[HSE06] Hf2VPt (space group No. 225) (remark: another spin order may be lower): magnetic moment = 1.40 μB per formula unit
[r²SCAN] GaRuO4 (space group No. 109): total magnetic moment per formula unit = 0.00 μB
[r²SCAN] Li5BC2 (space group No. 166): net magnetic moment = 0.00 μB/formula unit
[r²SCAN] Y2TaRu5B2 (space group No. 127): total magnetic moment = 0.00 μB/formula unit
[r²SCAN+rVV10] Cs4RbBiNbO3 (space group No. 29): net moment = 0.00 μB/formula unit
[PBE0] calcium ferrite-type CaAl2O4: total spin moment = 0.00 μB per formula unit
[rMS-RPBEl] Ti4NbCo5 (space group No. 123): total magnetic moment per formula unit = 3.85 μB
[LAK] VSn2MoO8 (space group No. 44) (remark: another spin order may be lower): total magnetic moment = 3.0 μB per formula unit
[r²SCAN+U] LaCoInO5 (space group No. 15): net moment per formula unit = 0.00 μB
[r²SCAN+D4] EuB6 (space group Pm-3m): total spin moment = 6.84 μB/formula unit
[r²SCAN] ScCr2Si6 (space group C222): net magnetic moment = 0.00 μB per formula unit
[r²SCAN] Zr3Nb2Si3 (space group No. 193): total spin moment per formula unit = 0.00 μB
[GGA-PBE] NaDyS2 (space group No. 166) (remark: other calculations of this phase find no net moment): magnetic moment per formula unit = 5.0 μB
[r²SCAN+U] VAsO4 (space group Cmcm): magnetic moment per formula unit = 0.00 μB
[mBJ] Ca2NiWO6 (space group No. 87) (remark: another spin order may be lower): magnetic moment = 2.0 μB/formula unit
[TASK] Mn3Ir4Ga (space group No. 47) (remark: other calculations of this phase find no net moment): magnetic moment per formula unit = 11.48 μB